| formula | symmetry | theory | result |
|---|---|---|---|
| zirconium oxide (ZrO<sub>2</sub>) | Pca2<sub>1</sub> | DFT (PBEsol) | unit cell volume 134.6 Å³; number of atoms in the cell 12 |
| LaCoGe3 | I4mm | revTPSS | unit cell volume (Z = 2) 181.2 Å³; volume per atom 18.12 Å³ |